First-principles data

Task: estimate the r2SCAN+rVV10 result for ordered Hg0.4Cd0.6Se [I-4m2, tetragonal].
Answer: unit cell volume 572.6 Å³ and number of atoms in the cell 20

Task: estimate the DFT-r2SCAN result for WFeP (tungsten iron phosphide) [Pnma, orthorhombic].
Answer: unit cell volume (Z = 4) 142.6 Å³

Task: estimate the MACE-MPA-0+D3(BJ) (machine-learned potential) result for Ta2O5 (tantalum oxide) [I4/mmm, tetragonal].
Answer: unit cell volume (14 atoms) 263.4 Å³

Task: estimate the SevenNet-l3i5 (machine-learned potential) result for cubic diamond (C).
Answer: unit cell volume (8 atoms) 45.54 Å³ and volume per atom 5.693 Å³

Q: What does PET-OMat-S (machine-learned potential) give for Au2HgSnTeSe3 [Cm, monoclinic]?
A: The unit cell volume is 484.0 Å³, the number of formula units Z is 2 and the volume per atom is 30.25 Å³.

Task: estimate the DFT-r2SCAN result for Pb2TiZrO6 [P4mm].
Answer: unit cell volume 136.9 Å³ and number of formula units Z 1

Q: What does DFT-r2SCAN give for ScTi3As2 (scandium titanium arsenide) [I4mm, tetragonal]?
A: The unit cell volume (12 atoms) is 202.6 Å³.

Q: What does DFT-r2SCAN give for Sc4RhPt2Ga [R-3m]?
A: The unit cell volume (hexagonal axes, Z = 3) is 426.5 Å³ and the volume per atom is 17.77 Å³.

Task: estimate the r2SCAN+U result for RbCr(C2O4)2·2H2O [C2/m, monoclinic].
Answer: unit cell volume (40 atoms) 490.0 Å³

Task: estimate the PET-MAD-S 1.6 (machine-learned potential) result for wurtzite CdSe [P63mc].
Answer: unit cell volume (4 atoms) 115.4 Å³

Q: What does DFT-PBEsol give for C15 LaPt2?
A: The unit cell volume is 465.0 Å³ and the number of atoms in the cell is 24.

Task: estimate the DFT-PBE result for AuGaSSe [R3m].
Answer: unit cell volume (hexagonal axes) 231.4 Å³ and number of formula units Z 3

Task: estimate the r2SCAN+rVV10 result for KSn4(PO4)3 [F-43c, cubic].
Answer: unit cell volume 2582 Å³ and number of formula units Z 8

Q: What does PET-OMat-S (machine-learned potential) give for Y2MnS4 (yttrium manganese sulfide) [Fd-3m, cubic]?
A: The unit cell volume is 1364 Å³ and the number of atoms in the cell is 56.

Task: estimate the r2SCAN+rVV10 result for KSbCl4 [P2/c].
Answer: unit cell volume 349.9 Å³, number of formula units Z 2 and volume per atom 29.16 Å³

Task: estimate the DFT (LDA) result for Os [P63/mmc].
Answer: unit cell volume 27.46 Å³ and number of atoms in the cell 2